Computed values

Mn3Cu3BAs2 in P-62m
functional: r²SCAN
formation energy: -0.12 eV/atom

BaPtTl in P4/nmm, no. 129
functional: r²SCAN
formation energy: -0.58 eV/atom

GaAlSb₂ in R3̄m, no. 166
functional: LAK
remark: doubtful: it includes the strain energy of another functional's geometry
formation energy: 0.18 eV/atom

Ti2Pt2GeSi in P-4m2
functional: PET-OMAD-S (machine-learned potential)
formation energy: -0.94 eV/atom

RbSbF₆ in R3̄, no. 148
functional: r2SCAN+rVV10
formation energy: -2.83 eV/atom

TlI in I4₁/a, no. 88
functional: r2SCAN+rVV10
formation energy: -0.69 eV/atom
measured: TlI (Cmcm): formation enthalpy = -123.8 kJ/mol (298 K)

KZr₂N₃ in I4/mmm, no. 139
functional: PBE
formation energy: -1.30 eV/atom

BiMg₂O₂(PO₄) in Pnma, no. 62
functional: r²SCAN
formation energy: -2.50 eV/atom

A15 Nb₃Au
functional: PET-MAD-S 1.6 (machine-learned potential)
formation energy: -0.12 eV/atom

RhAgCu2 in P4/mmm
functional: r²SCAN
formation energy: 0.11 eV/atom

ScCr₂Be₆ in R3̄m, no. 166
functional: r²SCAN
formation energy: -0.16 eV/atom

Ti₃Rh₅ in Pbam, no. 55
functional: PBE
formation energy: -0.78 eV/atom